Within DFT (r2SCAN), Cd3IrO6 [Ia-3] is found to have a total magnetic moment per atom of 0.0 μ_B/atom.
Within r²SCAN+U, Cu4Mg2V6O21 [P1] is found to have a total magnetic moment per atom of 0.1 μ_B/atom.